First-principles data

With r2SCAN, we obtain for orthorhombic TlCuZrSe₃ (Cmcm) an elastic constant (C44) of 9.1 GPa, an elastic constant (C55) of 29.2 GPa and an elastic constant (C66) of 22.4 GPa.
With r²SCAN+rVV10, we obtain for monoclinic VS₃ (P2₁/m) an elastic constant (C11) of 139 GPa, an elastic constant (C12) of 17.9 GPa, an elastic constant (C13) of 6.5 GPa, an elastic constant (C22) of 148 GPa, an elastic constant (C23) of 22.2 GPa and an elastic constant (C33) of 54.2 GPa.
Calculations on tetragonal Ti₁₅NbO₃₂ (P4̄m2) with r²SCAN+U yield an elastic constant (C11) of 363 GPa, an elastic constant (C12) of 149 GPa, an elastic constant (C13) of 147 GPa, an elastic constant (C33) of 212 GPa, an elastic constant (C44) of 48.9 GPa and an elastic constant (C66) of 61.9 GPa.
Calculations on CaYCuZn (P4mm) with r2SCAN yield an elastic constant (C11) of 83.9 GPa, an elastic constant (C12) of 31.1 GPa, an elastic constant (C13) of 32.2 GPa, an elastic constant (C33) of 90.2 GPa, an elastic constant (C44) of 27.9 GPa and an elastic constant (C66) of 32.6 GPa.
With r2SCAN, we obtain for hexagonal Zr₄InC₂Sb (P6̄m2) an elastic constant (C11) of 217 GPa, an elastic constant (C12) of 94.9 GPa, an elastic constant (C13) of 81.4 GPa, an elastic constant (C33) of 239 GPa and an elastic constant (C44) of 87.3 GPa.
With r2SCAN, we obtain for monoclinic Ca₃Zn₄Sn₂ (C2/m) an elastic constant (C44) of 45.2 GPa, an elastic constant (C55) of 26.5 GPa, an elastic constant (C66) of 43.8 GPa, an elastic constant (C15) of -25.9 GPa, an elastic constant (C25) of 1.9 GPa and an elastic constant (C35) of -18.7 GPa.
Calculations on monoclinic BaZn₂(PO₄)₂ (P2₁/c) with r2SCAN yield an elastic constant (C11) of 97.4 GPa, an elastic constant (C12) of 48.1 GPa, an elastic constant (C13) of 52.4 GPa, an elastic constant (C22) of 115 GPa, an elastic constant (C23) of 42.4 GPa and an elastic constant (C33) of 71.8 GPa.
With r²SCAN+rVV10, we obtain for CaAgScTe3 (C2/m) an elastic constant (C44) of 27.0 GPa, an elastic constant (C55) of 20.5 GPa, an elastic constant (C66) of 18.8 GPa, an elastic constant (C15) of 0.8 GPa, an elastic constant (C25) of 1.0 GPa and an elastic constant (C35) of 3.7 GPa.